1. WLi6N4 (P42/nmc), conduction-band electrons: r2SCAN+SOC S at carrier concentration 1e+18 cm⁻³ and T = 300 K -640 μV/K, S at carrier concentration 1e+19 cm⁻³ and T = 300 K -442 μV/K, S at carrier concentration 1e+20 cm⁻³ and T = 300 K -249 μV/K, S at carrier concentration 1e+21 cm⁻³ and T = 300 K -98 μV/K
2. PtReHfSe6 (P3m1), with the lattice vectors of HfZrPtSe6: PBEsol calculated band-gap energy 0.00 eV
3. InGaAl3O8 (Cm): mBEEF (remark: doubtful: it includes the strain energy of another functional's geometry) formation energy from the elements -2.53 eV atom⁻¹
4. 2H-NbS2 (P63/mmc): r2SCAN+rVV10 resistivity–mean free path product along the worst axis 57.7 ×10⁻¹⁶ Ω m²
5. LaS2 (Pnma), at 600 K: r2SCAN phonon thermal conductivity in the a direction inside one 100 nm grain 1.3 W/(m·K), b-axis lattice thermal conductivity of a single 100 nm grain 1.1 W/(m·K), intragrain lattice thermal conductivity along c for a grain size of 100 nm 1.3 W/(m·K)
6. PbLu2Cl2 (R-3m): rVV10 frequency of the lowest Γ-point optical mode (negative values denote imaginary frequencies) 65.22 cm-1
7. YBiSc2(BO3)4 (P-1): derived from HSE06, and from the study of self-trapping (r2SCAN, with the carrier's self-interaction removed), with any spin-orbit correction calculated energy gap, corrected for any spin-orbit coupling, minus the depth of the self-trapped electron state below the CBM 1.94 eV
8. Ti2LaNaO6 (P4/mmm), under 10 GPa pressure: r2SCAN cell volume per atom 11.2 A^3/atom
9. Sr2RhAgN (P4/mmm): r2SCAN ⟨V_Bader⟩(Sr) 19.1 Å^3, ⟨V_Bader⟩(Rh) 26.2 Å^3, ⟨V_Bader⟩(Ag) 33.5 Å^3, ⟨V_Bader⟩(N) 13.3 Å^3
10. VNbLi2S4 (P-6m2): PBEsol frequency of the lowest Γ-point optical mode (negative values denote imaginary frequencies) 66.04 cm-1
11. Zr2TaNbGe2 (Immm), +1.5% biaxial strain in the (001) plane: r2SCAN cell volume per atom 19.0 A^3/atom
12. YAu4In3 (R-3m): r2SCAN ratio of absorption cross-section to particle volume for a small sphere suspended in water at wavelengths of 400 to 700 nm 12 μm²/μm³, ratio of absorption cross-section to particle volume for a small sphere suspended in water at wavelengths of 700 to 1350 nm 3.2 μm²/μm³